- ordered Hg0.5Cd0.5S (P2_1/m, monoclinic): r²SCAN+rVV10 energy above the convex hull 104 meV atom⁻¹, E_coh 2.47 eV per atom, volumetric mass density 6.46 g/cc, formation energy per atom including spin-orbit coupling -0.414 eV per atom
- EuAu2Si2 (I4/mmm, tetragonal): DFT (r2SCAN) rigidity modulus 47.8 GPa, modulus of elasticity in tension 124 GPa, ν 0.30, volumetric mass density 10.4 g/cc, B 103 GPa, universal anisotropic index 0.54
- PtAlTaO6 (P4_2nm, tetragonal): r²SCAN + spin-orbit coupling Seebeck coefficient S (undoped, DOS scattering, 900 K) -829 uV/K
- VNiPt (Imm2): DFT (r2SCAN) elastic modulus c44 153 GPa, elastic modulus c55 71.4 GPa, elastic modulus c66 155 GPa
- BaTm2O4 (Pnma), neutral O vacancy, site 4c at 0.29 0.25 0.85, O-rich: DFT (r2SCAN) formation energy of the unrelaxed defect 7.28 eV, change in total magnetic moment excluding 4f moments 0.0 μ_B
- K3CeAc3O8 (R-3m, rhombohedral): r²SCAN shifted to the HSE06 gap + spin-orbit coupling ordinary refractive index at 589 nm 1.86, n_c(589 nm) 1.73
- Y6TeSe3S2 (C2/m, monoclinic): DFT (r2SCAN) barycentre of the filled part of the Se 4p band referenced to the Fermi energy -5.01 eV, S 3p electron count per atom (filled states) 4.6, barycentre of the filled part of the S 3p band referenced to the Fermi energy -5.73 eV
- Cs2LiRhF6 (Fm-3m, cubic): DFT-PBEsol ΔE_f -2.39 eV per atom